Computed values

Ga4B3P7 (R3m) by PET-OMAD-S (machine-learned potential) => conventional cell volume (hexagonal axes) 680.4 Å³, number of formula units Z 3
monoclinic Ba$_{2}$Ir$_{3}$O$_{8}$ (#12) by PET-OMat-S (machine-learned potential) => conventional cell volume (Z = 2) 406.7 Å³
rhombohedral Na$_{3}$Sc$_{3}$PuS$_{8}$ (#166) by DFT-r2SCAN => conventional cell volume (hexagonal axes, 45 atoms) 991.4 Å³
rhombohedral SrSnF$_{6}$ (#166) by DFT-r2SCAN => conventional cell volume (hexagonal axes) 329.7 Å³, number of formula units Z 3
rock-salt CaO by DFT-r2SCAN => conventional cell volume (8 atoms) 110.2 Å³
MgAlTi6N8 (Fm-3m) by DFT-r2SCAN => conventional cell volume (64 atoms) 600.3 Å³, volume per atom 9.380 Å³
tetragonal BaAuSn$_{3}$ (#107) by DFT-r2SCAN => conventional cell volume (Z = 2) 286.0 Å³, volume per atom 28.60 Å³
monoclinic Ni$_{4}$TiGeO$_{8}$ (#8) by r2SCAN+U => conventional cell volume (28 atoms) 289.8 Å³
orthorhombic Ba$_{3}$AlF$_{9}$ (#62) by DFT-r2SCAN => conventional cell volume (52 atoms) 828.4 Å³
calcite-type ScBO$_{3}$ by DFT-PBE => conventional cell volume (hexagonal axes) 307.6 Å³, number of formula units Z 6
trigonal ScNaTe$_{2}$ (#164) by PET-OMat-S (machine-learned potential) => conventional cell volume 118.2 Å³, number of atoms in the cell 4
Sr3TiPbO7 (I4mm) by r2SCAN+rVV10 => conventional cell volume (24 atoms) 340.7 Å³
rhombohedral BiSb$_{2}$Te$_{4}$ (#166) by DFT (LDA) => conventional cell volume (hexagonal axes) 656.5 Å³, number of formula units Z 3, volume per atom 31.26 Å³
trigonal Na$_{18}$PdO$_{8}$ (#162) by DFT-r2SCAN => conventional cell volume (Z = 1) 404.5 Å³
orthorhombic Nb$_{4}$VB$_{6}$ (#65) by SOGGA11 => conventional cell volume 233.4 Å³, number of formula units Z 2, volume per atom 10.61 Å³
tetragonal FeCoNi (#107) by DFT-r2SCAN => conventional cell volume (Z = 2) 66.51 Å³, volume per atom 11.08 Å³
monoclinic SnTaO$_{3}$F (#9) by DFT-r2SCAN => conventional cell volume 346.3 Å³, number of atoms in the cell 24, volume per atom 14.43 Å³
orthorhombic PbGe$_{2}$Se$_{3}$ (#71) by SevenNet-l3i5 (machine-learned potential) => conventional cell volume (Z = 2) 303.7 Å³
CaH2O2 (P-3m1) by DFT (LDA) => conventional cell volume (5 atoms) 49.80 Å³, volume per atom 9.961 Å³
cubic TiC by PET-OMAD-S (machine-learned potential) => conventional cell volume (8 atoms) 79.12 Å³
rhombohedral CsOsF$_{6}$ (#166) by DFT-HSE06 => conventional cell volume (hexagonal axes) 476.5 Å³, number of atoms in the cell 24
Ag6TaNbS8 (P-4m2) by r2SCAN+D3(BJ) => conventional cell volume 431.7 Å³, number of formula units Z 1
rhombohedral GeSn$_{3}$ (#160) by DFT-PBEsol => conventional cell volume (hexagonal axes) 381.5 Å³, number of formula units Z 3
cubic Zr$_{3}$WC$_{4}$ (#221) by DFT-r2SCAN => conventional cell volume 97.60 Å³, number of atoms in the cell 8, volume per atom 12.20 Å³
trigonal Cd$_{2}$Hg$_{2}$S$_{3}$Se (#156) by PW91 => conventional cell volume 219.2 Å³, number of formula units Z 1
SrMg2N2 (P-3m1) by DFT-PBEsol => conventional cell volume (5 atoms) 71.27 Å³
monoclinic BiAu$_{3}$O$_{6}$ (#12) by DFT-r2SCAN => conventional cell volume (Z = 2) 291.8 Å³
orthorhombic Zr$_{2}$PtPd (#38) by HISS => conventional cell volume 151.1 Å³, number of formula units Z 2
CaCTeO5 (Pbca) by DFT-r2SCAN => conventional cell volume (Z = 8) 821.1 Å³
CuFe (R-3m) by DFT-PBEsol => conventional cell volume (hexagonal axes) 67.03 Å³, number of atoms in the cell 6, volume per atom 11.17 Å³
orthorhombic CsNO$_{2}$ (#38) by PBEsol+D3 => conventional cell volume (Z = 2) 156.3 Å³
orthorhombic MgInSiN$_{3}$ (#33) by DFT-r2SCAN => conventional cell volume 289.4 Å³, number of atoms in the cell 24, volume per atom 12.06 Å³